Calculated properties

Compound, Space group, Case, Method, Metastable transition level above valence band (+1/0) [eV], Metastable transition level below conduction band (+1/0) [eV], Metastable transition level above valence band (0/-1) [eV], Metastable transition level below conduction band (0/-1) [eV]
4H-silicon carbide, #186, Si–H complex (Si_{C}–H_{i}), HSE, 2.11, 1.03, 1.59, 1.55